{"compound": "BaSr2As2", "space_group": "P-3m1", "method": "PBEsol+D3", "min. optical phonon freq. at Γ (imag. as negative) [cm⁻¹]": 80.54}
{"compound": "NaTlSO4", "space_group": "P31c", "method": "r²SCAN", "r2SCAN band gap without spin-orbit coupling [eV]": 4.68}
{"compound": "ZnInPO", "space_group": "Pmc21", "system": "-2.25% uniaxial strain along [100]", "method": "r²SCAN", "longest P–X distance (X = first-shell neighbor) [Å]": 2.514, "average transverse strain [%]": 0.942}
{"compound": "Fr3LuF6", "space_group": "I4/m", "method": "r²SCAN", "Vzz(Lu) [×10²¹ V/m²]": 1.76, "asymmetry parameter of the electric field gradient at Lu": 0.00, "magnitude of the Lu quadrupole coupling constant [MHz]": 148, "position of the highest-frequency peak in the lutetium NQR spectrum [MHz]": 31.8}
{"compound": "Y2IrCu2", "space_group": "C2/c", "method": "r²SCAN", "interband part of Im ε(ω) at a photon energy of 3 eV": 14, "interband part of Im ε(ω) at a photon energy of 5 eV": 7.4}
{"compound": "TiPtS3Te", "space_group": "P3m1", "method": "r²SCAN", "remark": "doubtful: it includes the strain energy of another functional's geometry", "formation enthalpy [eV/atom]": -0.90}
{"compound": "cubic K2PtCl6 (100) deposited on orthorhombic Cu2CdSiSe4 (110)", "method": "r²SCAN+rVV10", "work of interfacial separation [J/m^2]": 0.22, "shortest interfacial contact distance [Å]": 2.68, "potential step due to the interface dipole [eV]": -1.12}
{"compound": "matlockite-type bismuth oxybromide", "expt.": "formation enthalpy -297 kJ/mol, or -1.03 eV/atom", "method": "r²SCAN", "formation enthalpy [eV/atom]": -1.24}
{"compound": "trirutile-type nickel tantalate", "system": "cadmium on the tantalum site, 1 in 8", "method": "PBEsol", "cell spin magnetic moment [Bohr magnetons]": 5, "largest local magnetic moment (spin contribution) [Bohr magnetons]": 1.285}
{"compound": "NiAuBi2", "space_group": "P-3m1", "method": "r²SCAN", "Ni 3d contribution to N(EF) in states per eV per Ni atom": 0.49, "Au 5d contribution to N(EF) in states per eV per Au atom": 0.11, "Bi 6s contribution to N(EF) in states per eV per Bi atom": 0.037, "Bi 6p contribution to N(EF) in states per eV per Bi atom": 0.44}
{"compound": "Cu2BeSnSe4", "space_group": "I-4", "system": "Sn on Cu's site, site 2c at 0 0.5 0.25, in the growth that favours it most", "method": "r²SCAN with HSE06 band edges", "remark": "further charges may be stable", "formation energy in the +3 charge state with the Fermi level at the valence band maximum [eV]": 0.88, "formation energy in the +2 charge state with the Fermi level at the valence band maximum [eV]": 1.05, "formation energy in the +1 charge state with the Fermi level at the valence band maximum [eV]": 1.42, "formation energy in the 0 charge state with the Fermi level at the valence band maximum [eV]": 2.61}
{"compound": "Y3CuAg2Al3", "space_group": "P-62m", "method": "LDA", "density of electronic states g(E) within roughly 0.2 eV on either side of the Fermi level [states/eV per atom]": 0.541}
{"compound": "Ba2SrB2S6", "space_group": "C2/m", "system": "free carriers (electrons)", "method": "r²SCAN + spin-orbit coupling", "maximum S²σ/τ at 300 K for abs(S) ≥ 100 μV/K [×10¹⁰ W/(m K² s)]": 5.6}
{"compound": "Sn-ended SrSnO3 (010) (orthorhombic perovskite type)/Hf (0001) interface", "method": "r²SCAN+rVV10", "remark": "the interface didn't stay intact; this method failed its lab check", "work of separation (WoS) [J/m^2]": 4.98, "adhesion energy Wad (capped at twice the metal's surface energy) [J/m^2]": 4.33, "equilibrium contact angle [deg]": 0}
{"compound": "(1 0 0)-oriented antiperovskite Sc3SnC surface", "system": "outermost layer Sc2C, subsurface ScSn", "method": "r²SCAN", "vacuum work function [eV]": 3.51}
{"compound": "Zr5Al2Sb", "space_group": "I4/mcm", "method": "r²SCAN", "interband part of Im ε(ω) at a photon energy of 3 eV": 12, "interband part of Im ε(ω) at a photon energy of 5 eV": 8.6}